Calculated properties

Formula  Symmetry  Theory  Result
Zr2AgH2  I4/mmm, no. 139  rev-vdW-DF2  cell volume V (Z = 2) 134.4 Å³
YScPd  P-62m, no. 189  r²SCAN  cell volume V 207.4 Å³; number of formula units Z 3